DFT-r2SCAN run on Al₃GaP₃As [P1] finished: unit-cell volume (8 atoms) = 168.5 Å³, volume per atom = 21.07 Å³